r2SCAN+rVV10 gives zirconia (110) (polar orthorhombic hafnia structure) covered by titanium nitride (001) a spacing of 2.04 Å.
r2SCAN+rVV10 gives tungsten trioxide (001) (monoclinic tungsten trioxide type) covered by iron (110) a spacing of 1.10 Å.
r2SCAN+rVV10 predicts that aluminum fluoride (11−20) (rhombohedral trifluoride type) covered by lead (111) has a spacing of 2.94 Å.
r2SCAN+rVV10 gives BaO-terminated barium zirconate (001) (cubic perovskite type) covered by chromium (110) a spacing of 2.54 Å.
r2SCAN+rVV10 predicts that Pd(001) on LaAlO3(11−20) (rhombohedral perovskite structure) has a spacing of 1.74 Å.
r2SCAN+rVV10 predicts that nickel disilicide (110) (fluorite type) covered by rhodium (111) has a spacing of 1.83 Å.
r2SCAN+rVV10 gives Ni(111) on Ca-ended CaTiO3(010) (orthorhombic perovskite structure) a spacing of 2.18 Å.
r2SCAN+rVV10 predicts that titanium dioxide (001) (anatase structure) covered by platinum (111) has a spacing of 2.08 Å.